Calculated properties

We ran r2SCAN on LaCo2As2 (space group I4/mmm, no. 139) and found that its conventional cell volume (Z = 2) is 172.5 Å³. We ran MACE-MPA-0 (machine-learned potential) on PbBiFeTiO6 (space group Imm2, no. 44) and found that its conventional cell volume (Z = 2) is 285.9 Å³ and its volume per atom is 14.30 Å³. When Co2PdZn2 (space group I4/mmm, no. 139) is calculated with r2SCAN, the conventional cell volume is 126.4 Å³ and the number of atoms in the cell is 10. We ran HSE06 on FeNi3Al4 (space group P4/mmm, no. 123) and found that its conventional cell volume (Z = 1) is 92.96 Å³ and its volume per atom is 11.62 Å³. When cubic TiO is calculated with r2SCAN, the conventional cell volume (8 atoms) is 79.12 Å³. When 51R-SiC is calculated with PBE, the conventional cell volume (hexagonal axes) is 1071 Å³, the number of atoms in the cell is 102 and the volume per atom is 10.50 Å³. We ran r2SCAN on Hg5Se4Te (space group R-3m) and found that its conventional cell volume (hexagonal axes) is 736.0 Å³ and its number of atoms in the cell is 30. When CoNiGe (space group P3m1) is calculated with PBEsol, the conventional cell volume (Z = 2) is 67.43 Å³.